First-principles data

Crystal; Symmetry; Theory; Specific surface energy of the easiest face in its most favourable termination [J m⁻²]; Φ (lowest-energy face, lowest-energy termination) [eV]
MgAl2Ge2; P-3m1; r²SCAN; 0.64; 2.85